crystal; space group; theory; result
ZnAlSbTe; R3m; DFT (LDA); unit cell volume (hexagonal axes, 12 atoms) 335.7 Å³
Nb₄AlC₃ MAX phase; -; BLYP; "unit cell volume (Z = 2) 215.8 Å³; volume per atom 13.49 Å³"
cubic zinc selenide; -; SCAN; "unit cell volume 180.1 Å³; number of formula units Z 4"
Pb2MgS2Se; P-3m1; DFT-HSE06; "unit cell volume 146.2 Å³; number of formula units Z 1"
AuSn2; Fm-3m; MS2; "unit cell volume 294.5 Å³; number of atoms in the cell 12"
Na₈SeO₃; Pm-3m, No. 221; DFT-PBEsol; "unit cell volume 203.4 Å³; number of atoms in the cell 12"
MnCr₃Co; I4mm, No. 107; DFT-PBEsol; unit cell volume (Z = 2) 109.6 Å³
TaCO₄; Cmmm, No. 65; r²SCAN+rVV10; "unit cell volume (24 atoms) 362.9 Å³; volume per atom 15.12 Å³"
BaMgAg; Pnma; MACE-MPA-0 (machine-learned potential); unit cell volume (12 atoms) 371.8 Å³
titanium monosilicide (TiSi); Cmcm, No. 63; DFT (LDA); "unit cell volume 113.3 Å³; number of atoms in the cell 8"
AlB2-type niobium diboride; -; PET-MAD-S 1.6 (machine-learned potential); "unit cell volume 27.97 Å³; number of formula units Z 1"
BaAu₃Si; R3m, No. 160; DFT-r2SCAN; "unit cell volume (hexagonal axes) 349.8 Å³; number of formula units Z 3; volume per atom 23.32 Å³"
ZnMoO4; P3121; r²SCAN+D4; "unit cell volume 311.6 Å³; number of atoms in the cell 18; volume per atom 17.31 Å³"
Na2Ag2GeSn; P-6m2; DFT-PBEsol; "unit cell volume 121.6 Å³; number of formula units Z 1"
cinnabar (HgS); P3221; r²SCAN+D3(BJ); "unit cell volume 144.9 Å³; number of formula units Z 3"
Sc₅Pb₃; P6₃/mcm, No. 193; HSE06+D3; unit cell volume (Z = 2) 364.2 Å³
LiSc; P4mm, No. 99; PET-OMat-S (machine-learned potential); "unit cell volume (8 atoms) 174.0 Å³; volume per atom 21.75 Å³"
Al₂NP; P-6m2, No. 187; PBE+D3(BJ); "unit cell volume 76.91 Å³; number of formula units Z 1; volume per atom 19.23 Å³"
CaGa₂Bi; P4/mmm, No. 123; DFT-r2SCAN; "unit cell volume 96.76 Å³; number of formula units Z 1; volume per atom 24.19 Å³"
K₃MgCuBiO₆; C2, No. 5; DFT-HSE06; "unit cell volume 327.1 Å³; number of formula units Z 2"
Be₂Zn₃S₄Te; R3m, No. 160; DFT-PBEsol; "unit cell volume (hexagonal axes, 30 atoms) 563.4 Å³; volume per atom 18.78 Å³"
Cd2Mg3ZnS6; P1; DFT-r2SCAN; "unit cell volume 275.5 Å³; number of formula units Z 1; volume per atom 22.96 Å³"
CsCrWCl₆; Cm, No. 8; DFT-HSE06; "unit cell volume (Z = 2) 600.7 Å³; volume per atom 33.37 Å³"
Ba₃Mg₃In₂Ge; P-62m, No. 189; DFT-HSE06; "unit cell volume (Z = 1) 296.1 Å³; volume per atom 32.90 Å³"
B₇As₃Sb₄; R3, No. 146; DFT-r2SCAN; "unit cell volume (hexagonal axes) 678.0 Å³; number of formula units Z 3"
B₃AlSb₄; Pm, No. 6; optB88-vdW; "unit cell volume (8 atoms) 171.9 Å³; volume per atom 21.49 Å³"
SrMg5; P6/mmm; AM05; unit cell volume (Z = 1) 164.9 Å³
Zr₃V₂N₅; Immm, No. 71; DFT-PBEsol; "unit cell volume 213.8 Å³; number of atoms in the cell 20; volume per atom 10.69 Å³"
ZrSnS4; P3m1; PBE+D3(BJ); unit cell volume (6 atoms) 134.1 Å³
Cs₂InBiBrCl₅; I4mm, No. 107; DFT-PBE; unit cell volume (Z = 2) 781.9 Å³
rock-salt AgBr; Fm-3m; DFT-PBEsol; "unit cell volume 182.6 Å³; number of atoms in the cell 8; volume per atom 22.82 Å³"
SrHfV₂WO₁₁; Cc, No. 9; DFT-r2SCAN; "unit cell volume 953.6 Å³; number of atoms in the cell 64"